Computed values

With r2SCAN+rVV10, we obtain for tetragonal thallium lanthanum selenide (TlLa5Se8) (space group I-4, no. 82) a hull distance of 0.0 meV per atom, a cohesive energy Ec of 5.38 eV/atom, a ρ of 6.69 g/cc and a spin-orbit-corrected formation energy per atom of -2.153 eV/atom. When TlLa5Se8 (Th3P4 type, I-43d) is measured, the density is 6.64 g/cm³ (X-ray). Calculations on tetragonal Ca2 Cu1 Fe1 O3 S1 (space group P4/nmm, no. 129) with r2SCAN yield a hull distance of 15 meV per atom, a cohesive energy Ec of 5.14 eV/atom and a ρ of 4.30 g/cc. Calculations on monoclinic H2 O7 Ti3 (space group C2/m, no. 12) with r2SCAN+rVV10 yield a hull distance of 89 meV per atom, a cohesive energy Ec of 5.99 eV/atom and a ρ of 3.12 g/cc. With r2SCAN+rVV10, we obtain for triclinic C8H20N22O6 (space group P-1, no. 2) a hull distance of 346 meV per atom, a cohesive energy Ec of 4.24 eV/atom and a ρ of 1.78 g/cc. With r2SCAN, we obtain for trigonal rubidium niobium oxide (Rb3Nb5O14) (space group P31m, no. 157) a hull distance of 13 meV per atom, a cohesive energy Ec of 6.15 eV/atom and a ρ of 4.73 g/cc. With r2SCAN+rVV10, we obtain for monoclinic potassium uranium plutonium sulfide (K2UPuS6) (space group P2_1/c, no. 14) a hull distance of 93 meV per atom, a cohesive energy Ec of 4.54 eV/atom, a ρ of 4.71 g/cc and a spin-orbit-corrected formation energy per atom of -1.564 eV/atom. With r2SCAN, we obtain for monoclinic sodium silver protactinium sulfide (Na2AgPaS4) (space group P2/m, no. 10) a hull distance of 28 meV per atom, a cohesive energy Ec of 4.29 eV/atom, a ρ of 4.82 g/cc and a spin-orbit-corrected formation energy per atom of -1.396 eV/atom. Calculations on triclinic C17H15ClCuN2O2 (space group P-1, no. 2) with r2SCAN+rVV10 yield a hull distance of 193 meV per atom, a cohesive energy Ec of 5.08 eV/atom and a ρ of 1.71 g/cc.